## ScHfRuCu (P4mm, #99)
r²SCAN results
resistivity times mean free path along worst axis: 12.4 ×10⁻¹⁶ Ω m²

## ordered In0.6Ga0.4 (C2/c, #15)
r²SCAN results
resistivity times mean free path along worst axis: 14.5 ×10⁻¹⁶ Ω m²

## Ni15Al4Sn (P4/mmm)
r²SCAN results
resistivity times mean free path along worst axis: 23.9 ×10⁻¹⁶ Ω m²
spin polarisation of current: 18 %

## europium oxyiodide (P4/nmm, #129)
r2SCAN+rVV10 results
resistivity times mean free path along worst axis: 153 ×10⁻¹⁶ Ω m²
spin polarisation of current: 99 %

## Hf4FeCu (P4/mmm)
r²SCAN results
resistivity times mean free path along worst axis: 41.9 ×10⁻¹⁶ Ω m²

## Zr2CoPTe (P6_3/mmc, #194)
r²SCAN results
resistivity times mean free path along worst axis: 388 ×10⁻¹⁶ Ω m²

## Ti10Si3Sb3 (P-62m)
r²SCAN results
resistivity times mean free path along worst axis: 44.5 ×10⁻¹⁶ Ω m²

## Ag4Sb3Se8 (R-3m)
r2SCAN+rVV10 results
resistivity times mean free path along worst axis: 29.1 ×10⁻¹⁶ Ω m²

## In5Ga7 (P1, #1)
r²SCAN results
resistivity times mean free path along worst axis: 15.7 ×10⁻¹⁶ Ω m²

## Sr3LaB24 (Cmmm, #65)
r²SCAN results
resistivity times mean free path along worst axis: 77.0 ×10⁻¹⁶ Ω m²

## Nb4GeB (P4/mcc, #124)
r²SCAN results
resistivity times mean free path along worst axis: 21.2 ×10⁻¹⁶ Ω m²

## Mg6Ir11B5 (Pmm2, #25)
r²SCAN results
resistivity times mean free path along worst axis: 37.2 ×10⁻¹⁶ Ω m²

## La11Au4In9 (Cmmm, #65)
r²SCAN results
resistivity times mean free path along worst axis: 52.2 ×10⁻¹⁶ Ω m²

## Ta3V2Ru (P4/mmm, #123)
r²SCAN results
resistivity times mean free path along worst axis: 16.5 ×10⁻¹⁶ Ω m²

## Ca2FeZnN (P4/mmm, #123)
r²SCAN results
resistivity times mean free path along worst axis: 28.8 ×10⁻¹⁶ Ω m²

## CaPd6Sb (P4/mmm, #123)
r²SCAN results
resistivity times mean free path along worst axis: 21.5 ×10⁻¹⁶ Ω m²

## Nb6Cr5Mn (Immm, #71)
r²SCAN results
resistivity times mean free path along worst axis: 8.80 ×10⁻¹⁶ Ω m²
spin polarisation of current: -20 %

## La3PtZn3 (Imm2, #44)
r²SCAN results
resistivity times mean free path along worst axis: 29.3 ×10⁻¹⁶ Ω m²

## Y2NiGa3 (Cm)
r²SCAN results
resistivity times mean free path along worst axis: 32.4 ×10⁻¹⁶ Ω m²

## MgTi2Al2 (P4/mbm, #127)
r²SCAN results
resistivity times mean free path along worst axis: 33.2 ×10⁻¹⁶ Ω m²

## Ca2YCu9 (R-3m, #166)
r²SCAN results
resistivity times mean free path along worst axis: 15.9 ×10⁻¹⁶ Ω m²

## Y2VCo16 (R3m)
r²SCAN results
resistivity times mean free path along worst axis: 20.0 ×10⁻¹⁶ Ω m²
spin polarisation of current: 70 %

## CaNiPdGa2 (I-4m2, #119)
r²SCAN results
resistivity times mean free path along worst axis: 13.9 ×10⁻¹⁶ Ω m²

## L10 CoPt
r²SCAN results
resistivity times mean free path along worst axis: 9.08 ×10⁻¹⁶ Ω m²
spin polarisation of current: 37 %